D023 MnPd3 by r²SCAN => ħω_p (intraband, unscreened) 3.94 eV, lowest bare plasma energy over all polarisations 2.69 eV, ħω of the lowest plasmon 8.25 eV, quasi-static Q_LSPR (−ε_1/ε_2) at 633 nm 0.27, solar energy absorption of an opaque layer 35 %, light transmittance τ_v of a 10 nm layer 21 %
In3MnPd4 in P4/mmm by r²SCAN => ħω_p (intraband, unscreened) 7.06 eV, lowest bare plasma energy over all polarisations 6.93 eV, ħω of the lowest plasmon 11.82 eV, quasi-static Q_LSPR (−ε_1/ε_2) at 633 nm 0.43, solar energy absorption of an opaque layer 32 %, light transmittance τ_v of a 10 nm layer 44 %
LaSc2Pd4Zn in R-3m by r²SCAN => ħω_p (intraband, unscreened) 3.49 eV, lowest bare plasma energy over all polarisations 2.77 eV, ħω of the lowest plasmon 11.81 eV, quasi-static Q_LSPR (−ε_1/ε_2) at 633 nm 0.80, solar energy absorption of an opaque layer 38 %, light transmittance τ_v of a 10 nm layer 42 %
AgCa2FeN in P4/mmm by r²SCAN => ħω_p (intraband, unscreened) 2.99 eV, lowest bare plasma energy over all polarisations 2.55 eV, ħω of the lowest plasmon 1.21 eV, width of the transparency window above the plasmon 0.00 eV, solar energy absorption of an opaque layer 52 %, light transmittance τ_v of a 10 nm layer 26 %
IrSn4Sr2Zn3 in P-4m2 by r²SCAN => ħω_p (intraband, unscreened) 4.95 eV, lowest bare plasma energy over all polarisations 3.15 eV, ħω of the lowest plasmon 12.55 eV, quasi-static Q_LSPR (−ε_1/ε_2) at 633 nm 0.05, solar energy absorption of an opaque layer 38 %, light transmittance τ_v of a 10 nm layer 27 %
BCoHfRu2 in P4/mmm by r²SCAN => ħω_p (intraband, unscreened) 3.13 eV, ħω of the lowest plasmon 13.85 eV, solar energy absorption of an opaque layer 51 %, light transmittance τ_v of a 10 nm layer 21 %, spectral width of the hyperbolic regime 0.00 eV, ⟨ε_2^inter⟩ (800–2500 nm) 21
Ag8Ca3Sn in R3m by r²SCAN => ħω_p (intraband, unscreened) 3.18 eV, lowest bare plasma energy over all polarisations 3.06 eV, ħω of the lowest plasmon 9.25 eV, quasi-static Q_LSPR (−ε_1/ε_2) at 633 nm 0.85, solar energy absorption of an opaque layer 30 %, light transmittance τ_v of a 10 nm layer 33 %
La2Pd5Pt in Pbam by r²SCAN => ħω_p (intraband, unscreened) 4.35 eV, lowest bare plasma energy over all polarisations 4.17 eV, ħω of the lowest plasmon 1.05 eV, width of the transparency window above the plasmon 0.47 eV, solar energy absorption of an opaque layer 53 %, light transmittance τ_v of a 10 nm layer 18 %